PET-OMat-S (machine-learned potential) run on ordered Cd0.4Zn0.6S0.4Se0.6 (R3m) finished: minimum optical phonon frequency ω_min at the Γ point (imaginary modes negative) = 30.63 cm-1
DFT (r2SCAN) run on Sc2Rh2Zn15 (R-3m) finished: average Bader charge of Sc = 1.58 e, average Bader charge of Rh = -0.79 e, average Bader charge of Zn = -0.11 e
r2SCAN+rVV10 run on Pd2SnO6 (C2/m), at 600 K finished: phonon thermal conductivity along the a axis = 14 W m⁻¹ K⁻¹, phonon thermal conductivity along b = 38 W m⁻¹ K⁻¹, c-axis lattice thermal conductivity = 12 W m⁻¹ K⁻¹
SOGGA run on Ga5Al3P8 (Amm2), -1% uniaxial strain along [001] finished: elastic strain energy = 0.591 meV/atom, uniaxial normal stress (compression negative) = -0.880 GPa
DFT (r2SCAN) run on CrLi2O2 (Immm) finished: Néel temperature = 280 K, molecular-field ordering temperature = 622 K, paramagnetic Curie–Weiss temperature = -557 K, spin wave (SW) bandwidth W_SW = 90 meV, maximum magnon propagation speed = 40 km s⁻¹
hybrid DFT (HSE06) run on In2CdCu2Se5 (Cm), -0.8% (001) biaxial strain finished: calculated band gap = 0.62 eV
DFT (r2SCAN) run on Pd4SnSb3 (Imm2) finished: ω_p = 5.78 eV, Fermi-surface rms average of v_F = 8.51 ×10⁵ m/s, interconnect figure of merit ρλ = 13.2 ×10⁻¹⁶ Ω m², ħω_p,min = 5.31 eV, highest plasma frequency ω_p in any direction = 6.14 eV, product of resistivity and electron mean free path along the most favourable axis = 11.8 ×10⁻¹⁶ Ω m²
DFT (PBEsol) run on AlRbBr6 (P1) finished: calculated band gap = 2.26 eV